First-principles data

- half-Heusler NdPdBi, 600 K: r2SCAN+rVV10 median MFP of heat-carrying phonons 14 nm, median vg of heat-carrying phonons 1.9 km s⁻¹, median phonon scattering time for heat-carrying modes 5.8 ps
- Na2Er2O(BO3)2 (space group P21/c), at 300 K: DFT (r2SCAN) median MFP of heat-carrying phonons 17 nm, median vg of heat-carrying phonons 2.6 km s⁻¹, median phonon scattering time for heat-carrying modes 5.9 ps
- Cr1 O6 Sb1 Zr1 (space group P4_2nm, no. 102), 600 K: r2SCAN+U median MFP of heat-carrying phonons 25 nm, median vg of heat-carrying phonons 3.9 km s⁻¹, median phonon scattering time for heat-carrying modes 6.0 ps
- TmCrTeO6 (space group P-31c), at 600 K: r2SCAN+U median MFP of heat-carrying phonons 30 nm, median vg of heat-carrying phonons 3.0 km s⁻¹, median phonon scattering time for heat-carrying modes 8.9 ps
- Ba2 Hf1 N4 Zr1 (space group P4mm, no. 99), 600 K: DFT (r2SCAN) median MFP of heat-carrying phonons 4.4 nm, median vg of heat-carrying phonons 2.4 km s⁻¹, median phonon scattering time for heat-carrying modes 2.7 ps
- CuCrSe2 (space group R3m), at 300 K: DFT (r2SCAN) median MFP of heat-carrying phonons 54 nm, median vg of heat-carrying phonons 2.4 km s⁻¹, median phonon scattering time for heat-carrying modes 21 ps
- orthorhombic lithium magnesium nitride, 300 K: DFT (r2SCAN) median MFP of heat-carrying phonons 25 nm, median vg of heat-carrying phonons 5.6 km s⁻¹, median phonon scattering time for heat-carrying modes 3.6 ps
- Hg1 Mg1 Te2 (space group I-42d, no. 122), 300 K: r2SCAN+rVV10 median MFP of heat-carrying phonons 27 nm, median vg of heat-carrying phonons 1.5 km s⁻¹, median phonon scattering time for heat-carrying modes 24 ps
- CrMo2Se4S2 (space group Pc), at 600 K: r2SCAN+rVV10 median MFP of heat-carrying phonons 62 nm, median vg of heat-carrying phonons 3.0 km s⁻¹, median phonon scattering time for heat-carrying modes 14 ps
- Al1 In1 O3 (space group P6_3/mmc, no. 194), 600 K: DFT (r2SCAN) median MFP of heat-carrying phonons 32 nm, median vg of heat-carrying phonons 3.7 km s⁻¹, median phonon scattering time for heat-carrying modes 7.5 ps
- Ag1 As1 S1 (space group Pnma, no. 62), 300 K: DFT (r2SCAN) median MFP of heat-carrying phonons 7.7 nm, median vg of heat-carrying phonons 1.6 km s⁻¹, median phonon scattering time for heat-carrying modes 4.9 ps
- Y2Se3 (space group Fddd), at 600 K: r2SCAN+rVV10 median MFP of heat-carrying phonons 28 nm, median vg of heat-carrying phonons 2.1 km s⁻¹, median phonon scattering time for heat-carrying modes 11 ps